Calculated properties

Within r2SCAN with HSE06 band edges, O_{F} in hexagonal HfAg₂F₆ in P-62m (Wyckoff 3f, x = 0.23, y = 0, z = 0, most favourable chemical potentials for this defect) (remark: further charges may be stable) is found to have an E_f(q = -1, EF = E_VBM) of 3.71 eV.

Within r2SCAN with HSE06 band edges, interstitial H in CdGa4As4Se in R3m (in the growth that favours it most) is found to have an E_f(q = +1, EF = E_VBM) of 1.12 eV and an E_f(q = -1, EF = E_VBM) of 2.84 eV.

C_{Sb} in hexagonal GaNa₃K₆Sb₄ in P6₃/mmc (6h site at (0.48, 0.96, 0.25), under the most favorable growth conditions for the defect) was studied in r2SCAN+rVV10 with HSE06 band edges, where its E_f(q = +2, EF = E_VBM) equals 3.35 eV, its E_f(q = +1, EF = E_VBM) equals 3.65 eV, its E_f(q = 0, EF = E_VBM) equals 4.03 eV and its E_f(q = -1, EF = E_VBM) equals 5.15 eV.

Within r2SCAN+rVV10 with HSE06 band edges, Mg on Be's site in MgBeSn2As4 in I-4 (in the growth that favours it most) is found to have an E_f(q = 0, EF = E_VBM) of 0.08 eV and an E_f(q = -2, EF = E_VBM) of 3.50 eV.

Within r2SCAN with HSE06 band edges, N_{O} in trigonal Mg₄Bi₂O₉ in P-3c1 (defect at 6f (0.3, 0, 0.25), referenced to the host's decomposition phases) is found to have an E_f(q = +3, EF = E_VBM) of 1.41 eV, an E_f(q = +2, EF = E_VBM) of 2.79 eV, an E_f(q = 0, EF = E_VBM) of 6.16 eV and an E_f(q = -1, EF = E_VBM) of 8.39 eV.

Biᵢ in orthorhombic Bi₂ZnBa₂ in Ibam (at the defect's most favorable μ limit) was studied in r2SCAN+rVV10 with HSE06 band edges, where its E_f(q = 0, EF = E_VBM) equals 1.96 eV and its E_f(q = -1, EF = E_VBM) equals 1.97 eV.

Within r2SCAN+rVV10 with HSE06 band edges, F_{Te} in monoclinic TiGeTe₆ in C2/m (most favourable growth environment for this defect, position 4i, (x, y, z) = (0.35, 0, 0.98)) (remark: further charges may be stable) is found to have an E_f(q = +1, EF = E_VBM) of 1.61 eV, an E_f(q = 0, EF = E_VBM) of 2.05 eV and an E_f(q = -1, EF = E_VBM) of 2.19 eV.

Se_{Zn} in rhombohedral Zn₅Se₄S in R3m (Wyck. 3a, frac. coords. 0 0 0.6, most defect-favoring growth limit) was studied in r2SCAN with HSE06 band edges, where its E_f(q = +2, EF = E_VBM) equals 1.00 eV, its E_f(q = +1, EF = E_VBM) equals 1.21 eV, its E_f(q = 0, EF = E_VBM) equals 1.81 eV, its E_f(q = -1, EF = E_VBM) equals 3.75 eV and its E_f(q = -2, EF = E_VBM) equals 5.39 eV.